With Boltzmann equation in the hybrid HSE06, we obtain for crednerite CuMnO2 (remark: without scattering by spins) a κL anisotropy (max/min) at 300 K from the HSE06 phonon BTE of 3.43, a smallest principal value of the HSE06 BTE lattice thermal conductivity tensor at 300 K of 9.65 W/mK and an average lattice thermal conductivity at 300 K from the Boltzmann transport equation (HSE06) of 24.74 W/mK.